First-principles data

At the r2SCAN+rVV10 level, Y2PtGeRu2O12 (space group P312) shows a total magnetic moment per formula unit of 0.00 μB.
At the r2SCAN+U level, Mg3V4(PO4)6 (space group P-1) shows a total spin moment per formula unit of 0.00 μB.
At the GGA-PBE level, ZnNiO2 (space group R-3m) (remark: other calculations of this phase find no net moment) shows a M_tot per f.u. of 2.0 μB.
According to r²SCAN, Mg2Ti4N3 (space group R-3m) has a net magnetic moment of 0.00 μB/formula unit.
According to r²SCAN, Zn3O2 (space group P42/mcm) has a total magnetic moment of 0.00 μB per formula unit.
At the r²SCAN level, BeB2O4 (space group R-3) shows a total spin moment of 0.00 μB/formula unit.
At the r²SCAN level, NbCuGa (space group Cmcm) shows a M_tot per f.u. of 0.00 μB.
At the r2SCAN+rVV10 level, Sm2Au2Cd (space group P4/mbm) (remark: 4f moments left out) shows a total magnetic moment per formula unit of 0.00 μB.
At the r²SCAN level, anduoite (RuAs2) shows a net moment of 0.00 μB/formula unit.
At the r2SCAN+rVV10 level, Ba3SrNi (space group Cc) shows a magnetic moment per formula unit of 0.00 μB.
At the HSE06 level, Sr2MnIF5 (space group Immm) shows a net moment of 0.00 μB/formula unit.
According to GGA-PBE, KCrVF6 (space group F-43m) has a magnetic moment per formula unit of 0.00 μB.
According to r2SCAN0, cubic Nb3Sn has a magnetic moment per formula unit of 0.71 μB.
According to r²SCAN, ThRuIrAs2 (space group P4/nmm) has a magnetic moment per formula unit of 0.00 μB.
At the r²SCAN level, ReB2-type MnB2 shows a net moment of 0.00 μB/formula unit.
At the r²SCAN level, SiCO4 (space group I-4) shows a magnetic moment of 0.00 μB per formula unit.